{"compound": "NbYO4", "space_group": "P2/c", "method": "PBEsol", "unit cell volume [Å³]": 143.9, "number of formula units Z": 2}